DFT results

HSE12s predicts that CoNiAgCu in #25 (remark: another spin order may be lower) has a total magnetic moment of 3.52 μB per formula unit.
r²SCAN gives MgIrGa in #107 a total magnetic moment of 0.00 μB per formula unit.
r²SCAN predicts that Zr3Co3GaGe2 in P-62m has a total magnetic moment of 0.00 μB per formula unit.
HSE06 gives CsTmS₂ in #194 (remark: other calculations of this phase find no net moment) a total magnetic moment of 2.0 μB per formula unit.
r2SCAN+rVV10 gives MgMnVTe₃ in #188 a total magnetic moment of 0.00 μB per formula unit.
HSE06 gives Ba₇BiCu₄Ir₄O₂₄ in #1 (remark: the magnetic order is undecided) a total magnetic moment of 1.00 μB per formula unit.
PBEsol predicts that KTlTe₂ in #82 has a total magnetic moment of 0.00 μB per formula unit.
r2SCANh predicts that Ti2RuO6 in Pmn21 has a total magnetic moment of 0.00 μB per formula unit.
PBEsol+SOC predicts that PrZnSbO in #129 (remark: other calculations of this phase find no net moment) has a total magnetic moment of 2.00 μB per formula unit.
LDA (VWN) predicts that IrCo₅ in #12 has a total magnetic moment of 7.23 μB per formula unit.
r2SCAN+rVV10 predicts that Ac₄TeS₅ in #9 has a total magnetic moment of 0.00 μB per formula unit.
r²SCAN predicts that Mg₂Zr₃S₆ in #12 has a total magnetic moment of 0.96 μB per formula unit.
PBE gives MnCu₃N in #123 (remark: not the ground state) a total magnetic moment of 2.97 μB per formula unit.
r2SCAN+rVV10 gives Mg4Pd5Sb4 in P-43m a total magnetic moment of 0.00 μB per formula unit.
r2SCAN+rVV10 predicts that CdAlSbS in #29 has a total magnetic moment of 0.00 μB per formula unit.
r²SCAN gives Mg₄Co₅Ru₃ in #187 a total magnetic moment of 8.49 μB per formula unit.
LDA gives FePd₅ in #189 a total magnetic moment of 4.78 μB per formula unit.
r2SCAN+rVV10 predicts that K₃(BH₄)Cl₂ in #119 has a total magnetic moment of 0.00 μB per formula unit.
r2SCAN+rVV10 predicts that FeAsS₄ in #12 (remark: not the ground state) has a total magnetic moment of 1.00 μB per formula unit.
r2SCAN+U predicts that Ag₂TiO₃ (silver metatitanate) in #173 has a total magnetic moment of 0.00 μB per formula unit.
r²SCAN predicts that MnRuRhGa in #160 has a total magnetic moment of 0.00 μB per formula unit.
r²SCAN gives BaSnAs₂ in #122 a total magnetic moment of 0.00 μB per formula unit.
r²SCAN predicts that NpRu₂Al in #225 has a total magnetic moment of 2.8 μB per formula unit.
r2SCAN+rVV10 predicts that Cu2CdSiTeSe3 in Cm has a total magnetic moment of 0.00 μB per formula unit.
r2SCAN+rVV10 predicts that FeCoRhSbAs₄ in #7 has a total magnetic moment of 0.00 μB per formula unit.
r2SCANh gives Bi₂ZrTiO₇ in #76 a total magnetic moment of 0.00 μB per formula unit.
r²SCAN gives RuCu₅Pd₃ in #44 (remark: another spin order may be lower) a total magnetic moment of 2.71 μB per formula unit.
r²SCAN gives CaPd₂O₂(SeO₄) in #2 (remark: the magnetic order is undecided) a total magnetic moment of 0.35 μB per formula unit.
r²SCAN predicts that Ti7N8 in P4/mmm has a total magnetic moment of 0.00 μB per formula unit.
PBEsol predicts that HoSI in Pmmn (remark: other calculations of this phase find no net moment) has a total magnetic moment of 4.00 μB per formula unit.
r²SCAN gives Mg₂CuV₂O₈ in #14 a total magnetic moment of 0.99 μB per formula unit.
rev-vdW-DF2 gives RbSr(CO₃)F in #187 a total magnetic moment of 0.00 μB per formula unit.